{"compound": "Ca₅Ga₂Ge", "space_group": "I4/mcm, tetragonal", "method": "r2SCAN meta-GGA", "total magnetic moment per atom [μB per atom]": 0.08}
{"compound": "chalcopyrite magnesium germanium diarsenide", "system": "Ge-on-Mg antisite defect", "method": "HSE06 hybrid DFT", "photoluminescence linewidth at 300 K for recombination of a valence-band hole with the defect in charge state +1 [eV]": 0.28}
{"compound": "Co₄Ni", "space_group": "Immm, orthorhombic", "system": "(0 1 0) surface plane, 5.2 Å thin film", "method": "PBEsol+DMFT", "computed band-gap energy [eV]": 0.00}
{"compound": "MnBr₂·4H₂O", "space_group": "P2₁/c, monoclinic", "method": "r²SCAN+U+rVV10", "total magnetic moment per atom [μB per atom]": 0.00}
{"compound": "BaZnSnS4", "space_group": "Fdd2", "system": "S vacancy, site 16b at 0.13 0.46 0.88, in the growth that favours it most", "method": "r²SCAN+rVV10 with HSE06 band edges", "remark": "further charges may be stable", "formation energy E_f of the defect with charge +2 for a Fermi level at the top of the valence band [eV]": -0.75, "formation energy E_f of the defect with charge +1 for a Fermi level at the top of the valence band [eV]": 0.15, "formation energy E_f of the defect with charge 0 for a Fermi level at the top of the valence band [eV]": 1.08}
{"compound": "α-quartz germanium oxide", "system": "He hopping between interstitial positions, neutral", "method": "CCSD(T) embedded in RPA+", "remark": "this method missed its lab check", "ΔEm ([0 0 1] direction) [eV]": 0.16}
{"compound": "V₃Al", "space_group": "P4/mmm, tetragonal", "system": "-2.4% (100) biaxial strain", "method": "r2SCAN meta-GGA", "average DOS within approximately ±0.2 eV of the Fermi level [states/eV per atom]": 0.765, "Fermi velocity averaged over the Fermi surface [10⁵ m/s]": 2.723, "strain energy per atom [meV per atom]": 13.96, "average in-plane normal stress (+ tensile, − compressive) [GPa]": -6.632}
{"compound": "YCuIn₂", "space_group": "I4/mmm, tetragonal", "method": "r2SCAN meta-GGA", "interband ε2 at 3 eV": 12, "interband ε2 at 5 eV": 7.5}
{"compound": "TiMo₃", "space_group": "Fm3̄m, cubic", "method": "DFT (PBEsol)", "ΔEf [eV/atom]": -0.13}
{"compound": "CsCu₃S₃", "space_group": "Pm3̄n, cubic", "system": "(1 1 0) surface plane", "method": "r2SCAN meta-GGA", "work function [eV]": 3.54}
{"compound": "C₆H₆CeNO₈S", "space_group": "P1̄, triclinic", "method": "r²SCAN+rVV10", "E_coh per atom [eV/atom]": 5.16, "D_calc [g cm⁻³]": 2.72}
{"compound": "Ba2NiRhZn6", "space_group": "R-3m", "method": "r2SCAN meta-GGA", "product of resistivity and electron mean free path along the least favourable axis [×10⁻¹⁶ Ω m²]": 39.1}
{"compound": "Hf₂Ni₃Pt₃", "space_group": "Pmmm, orthorhombic", "method": "r2SCAN meta-GGA", "density of states at the Fermi level with spin-orbit coupling [per eV per atom]": 0.12, "atomisation energy per atom including spin-orbit effects [eV/atom]": 5.98}
{"compound": "potassium hexaiodotellurate(IV) (K₂TeI₆)", "space_group": "P2₁/c, monoclinic", "method": "HSE06 hybrid DFT", "electronic dielectric constant": 5.07, "refractive index": 2.25, "birefringence Δn": 0.022, "optical reflectivity at photon energies below Eg": 0.148, "electronic polarizability [Å³ per formula unit]": 50.9}
{"compound": "Sc₃InO", "space_group": "Pm3̄m, cubic", "method": "r2SCAN meta-GGA", "ΔEf [eV/atom]": -1.61}
{"compound": "Eu₃AlVS₇", "space_group": "P6₃, hexagonal", "method": "r2SCAN meta-GGA", "principal EFG component Vzz at the Al site [×10²¹ V/m²]": -0.25, "(Vxx − Vyy)/Vzz at the Al site": 0.00, "magnitude of the Al quadrupole coupling constant [MHz]": 0.893, "Al NQR frequency ν_NQR (highest line) [MHz]": 0.268, "principal EFG component Vzz at the V site [×10²¹ V/m²]": 1.61, "(Vxx − Vyy)/Vzz at the V site": 0.00}